First-principles data

HSE06 predicts that YCuTeS (space group P21/c) has a calculated smallest direct band-gap energy E_g,dir of 1.13 eV, a calculated electronic band gap E_g with SOC included of 0.99 eV and a calculated lowest direct bandgap including spin-orbit interaction of 0.99 eV.

r²SCAN+rVV10 gives Rb₂PbSb₂ (space group C2/m) a calculated smallest direct band-gap energy E_g,dir of 0.08 eV and a calculated electronic band gap E_g with SOC included of 0.09 eV.

HSE06 gives Hf₂ZrO₆ (space group Pbcn) a calculated smallest direct band-gap energy E_g,dir of 6.23 eV, a volumetric mass density of 8.15 g/cm³ and a decomposition energy (negative if stable) of 27 meV/atom.

HSE06 gives RbLi₂CeBr₆ (space group R-3) a calculated smallest direct band-gap energy E_g,dir of 4.83 eV.